| formula | symmetry | system | functional | result |
|---|---|---|---|---|
| cubic SnCrSrBaO6 | F-43m, no. 216 | (001) biaxial strain, ε = -3% | DFT-PBEsol | mean density of states in a window of roughly ±0.2 eV centred on EF 0.458 states/eV per atom; spin polarization around the Fermi energy 100 %; maximum spin magnetic moment on a single atom 1.866 μB; strain energy Es 26.75 meV/atom; avg. in-plane stress (+ = tension) -11.94 GPa |
| monoclinic SnSi2S6 | C2/c, no. 15 | calculated at 600 K | DFT (r2SCAN) | a-axis lattice thermal conductivity of a single 100 nm grain 1.1 W/m-K; κL along b in a single 100 nm grain 1.0 W/m-K; intragrain lattice thermal conductivity along c for a grain size of 100 nm 1.0 W/m-K |